Computed values

Formula & Symmetry & Functional & Result \\
\hline
AuTlS$_2$ & C2/m & DFT (r2SCAN) & unit cell volume 221.8 Å³; number of atoms in the cell 8 \\
CoMn$_5$O$_8$ & C2/m & PBE+U & unit cell volume 646.2 Å³; number of atoms in the cell 56; volume per atom 11.54 Å³ \\
CoZr$_2$Si$_2$ & C2/m & DFT-PBEsol & unit cell volume (20 atoms) 312.1 Å³ \\
VTa$_4$C$_5$ & I4/mmm & DFT-PBE & unit cell volume (Z = 2) 217.6 Å³ \\
WCa$_2$SrN$_4$ & Pbca & DFT (r2SCAN) & unit cell volume 1067 Å³; number of atoms in the cell 64; volume per atom 16.67 Å³ \\
BiCs$_3$SbCl$_9$ & P3m1 & DFT-PBE & unit cell volume 510.9 Å³; number of atoms in the cell 14 \\
AgCsCl$_3$ & I4/mmm & HSE06+D3 & unit cell volume (20 atoms) 554.2 Å³ \\
Ga$_2$Ni$_2$RuCuTa$_2$ & C222 & HISS & unit cell volume 217.0 Å³; number of atoms in the cell 16 \\
Co$_2$Fe$_8$Si & C2/m & DFT (r2SCAN) & unit cell volume 252.2 Å³; number of formula units Z 2 \\
spinel CrLiGeO$_4$ & Imma & r2SCAN+U & unit cell volume 277.5 Å³; number of atoms in the cell 28 \\
GaIn$_4$PAs$_4$ & Imm2 & vdW-DF2 & unit cell volume 605.1 Å³; number of atoms in the cell 20; volume per atom 30.25 Å³ \\
calcium selenogallate (CaGa$_2$Se$_4$) & P-42m & r2SCAN+D3(BJ) & unit cell volume 199.2 Å³; number of formula units Z 1 \\
rock salt magnesium sulfide & Fm-3m & DFT-PBEsol & unit cell volume 138.9 Å³; number of formula units Z 4; volume per atom 17.36 Å³ \\
Cu$_4$Nb & I4/m & DFT (r2SCAN) & unit cell volume 128.3 Å³; number of atoms in the cell 10 \\
Sr$_2$BaCl$_6$ & P-6 & DFT-PBEsol & unit cell volume 230.8 Å³; number of atoms in the cell 9 \\
Sc$_4$TbS$_5$ & I4/m & DFT-PBEsol & unit cell volume (Z = 2) 356.2 Å³ \\